DFT results

crystal, symmetry, method, result
Y2RuO5(O2), P-1, r²SCAN+rVV10, volume of the conventional unit cell 493.6 Å³; number of formula units Z 4
YPtAg, Cmcm, vdW-DF-cx, volume of the conventional unit cell 238.8 Å³; number of formula units Z 4; volume per atom 19.90 Å³
PtGaSi2, R-3m, r2SCAN meta-GGA, "volume of the conventional unit cell (hexagonal axes, 24 atoms) 444.2 Å³"
TaNb2AsO10, Pm, DFT (PBEsol), unit cell volume (Z = 1) 185.4 Å³
GeSn2Si, Cm, SOGGA, unit cell volume 463.4 Å³; number of formula units Z 4; volume per atom 28.96 Å³
Cd4Zn2S3Te3, Cm, DFT (PBEsol), unit cell volume 648.9 Å³; number of atoms in the cell 24; volume per atom 27.04 Å³
LaCdSb2, P4/nmm, r2SCAN meta-GGA, unit cell volume (Z = 2) 226.4 Å³
ScHf2N3, P-3m1, revTPSS, unit cell volume 68.88 Å³; number of atoms in the cell 6
full-Heusler Ni2MnSn, -, DFT (PBE), unit cell volume (Z = 4) 222.4 Å³; volume per atom 13.90 Å³
zircon-type lutetium orthovanadate, I41/amd, PET-MAD-S 1.6 (machine-learned potential), unit cell volume 305.9 Å³; number of atoms in the cell 24
BaMg2Au2, I4/mmm, DFT-LDA, unit cell volume (Z = 2) 235.4 Å³
SrGe2N2, P-3m1, r2SCAN meta-GGA, cell volume V (Z = 1) 83.85 Å³
β-brass (CuZn), Pm-3m, vdW-DF-cx, volume of the unit cell 24.90 Å³; number of formula units Z 1; volume per atom 12.45 Å³
silver subfluoride (Ag2F), -, r2SCAN meta-GGA, unit-cell volume 44.45 Å³; number of formula units Z 1; volume per atom 14.82 Å³
Nb2Fe3Sn2, R3m, DFT-LDA, conventional cell volume (hexagonal axes) 316.4 Å³; number of atoms in the cell 21; volume per atom 15.07 Å³
KTlSrNb6Cl18, R3, HSE06 hybrid DFT, unit cell volume (hexagonal axes) 2044 Å³; number of atoms in the cell 81
Na2AgAuTe2, Pmmn, DFT (PBEsol), conventional cell volume (Z = 2) 310.6 Å³
C8H4CuN4NiS4, P42/mmc, r²SCAN+rVV10, conventional cell volume (44 atoms) 746.2 Å³; volume per atom 16.96 Å³
CaNiSi2O6, C2/c, r²SCAN+U, cell volume V (40 atoms) 437.2 Å³
CaMn2PN4, I-42m, r2SCAN meta-GGA, unit cell volume 178.4 Å³; number of formula units Z 2
BaGe2NbN5, P212121, r2SCAN meta-GGA, unit cell volume 552.6 Å³; number of atoms in the cell 36
GdZnGe, P63/mmc, r2SCAN meta-GGA, unit cell volume (Z = 4) 247.0 Å³
TiTaMn2, Fm-3m, r2SCAN meta-GGA, conventional cell volume (Z = 4) 218.1 Å³; volume per atom 13.63 Å³
C12H13Br2N3Pd, P-1, r²SCAN+rVV10, unit cell volume (62 atoms) 672.7 Å³
FeNiZnSn, P4mm, DFT (PBE), unit-cell volume (Z = 1) 58.22 Å³; volume per atom 14.55 Å³
Hg8SSe4Te3, P3m1, DFT (PBE), unit-cell volume (16 atoms) 521.4 Å³
Sc3Au2Al2Zn2, Cm, r2SCAN meta-GGA, volume of the unit cell 323.3 Å³; number of formula units Z 2
FeB-type hafnium monosilicide, -, SCAN+rVV10, volume of the unit cell 133.0 Å³; number of atoms in the cell 8
Cs2AgFe3F12, P-1, r²SCAN+U, unit cell volume 297.0 Å³; number of atoms in the cell 18
HgPtCl6, C2/m, SCAN+rVV10, unit-cell volume (Z = 2) 387.2 Å³; volume per atom 24.20 Å³
Hf3Co2Li3, P-62m, r2SCAN meta-GGA, cell volume V 133.5 Å³; number of formula units Z 1; volume per atom 16.69 Å³
HfTiS4, P21212, SevenNet-l3i5 (machine-learned potential), cell volume 247.1 Å³; number of formula units Z 2; volume per atom 20.59 Å³